Calculated properties

[r²SCAN] RuZnSn4 (I4/mcm): unit cell volume (Z = 4) = 502.3 Å³, volume per atom = 20.93 Å³
[vdW-DF2] zirconium tin carbide MAX phase: cell volume V (Z = 2) = 154.6 Å³
[r2SCAN+rVV10] Cs3Ag3I2Br4 (I-4m2, #119): unit-cell volume = 858.0 Å³, number of formula units Z = 2, volume per atom = 35.75 Å³
[HSE] Hf3TiO8 (I-42m): unit cell volume (24 atoms) = 260.9 Å³
[r²SCAN] SrYMg4Co2 (Amm2, #38) (remark: doubtful: a missing or small moment may come from starting with too little spin, or none): unit cell volume (16 atoms) = 349.3 Å³
[r²SCAN] ordered Mg0.25Cd0.375Hg0.375Se0.25Te0.75 (P1, #1): unit cell volume (16 atoms) = 534.5 Å³
[r²SCAN] LiNiSb2 (P-3m1, #164): cell volume = 80.24 Å³, number of atoms in the cell = 4
[LDA] Mg2Zn4Se3S2Te (P1): unit cell volume = 268.9 Å³, number of formula units Z = 1
[r²SCAN] Ti3MoN4 (R-3m, #166): cell volume (hexagonal axes) = 231.7 Å³, number of atoms in the cell = 24
[MS0] CaCdPH (P63mc): volume of the conventional unit cell = 153.8 Å³, number of formula units Z = 2
[r2SCAN+rVV10] copper germanium telluride (Cu2GeTe3) (Imm2, #44): volume of the unit cell = 316.6 Å³, number of atoms in the cell = 12
[PW91] SrLaCoO4 (Cmcm, #63) (remark: doubtful): cell volume = 368.3 Å³, number of atoms in the cell = 28
[MACE-MPA-0 (machine-learned potential)] Ni2AuCu (I-4m2): cell volume = 103.3 Å³, number of atoms in the cell = 8
[MACE-MPA-0 (machine-learned potential)] Cu3S2Se (P-6m2): unit cell volume = 219.3 Å³, number of formula units Z = 2
[HSE06+D3] silver metaborate (AgBO2) (I-42d, #122): unit cell volume (Z = 4) = 144.2 Å³
[SCAN] half-Heusler MnPtSn (F-43m, #216): unit-cell volume (12 atoms) = 234.7 Å³, volume per atom = 19.56 Å³